Calculated properties

With PET-OMat-S (machine-learned potential), we obtain for KZnSb [P6₃mc, no. 186] a unit cell volume (Z = 2) of 218.0 Å³.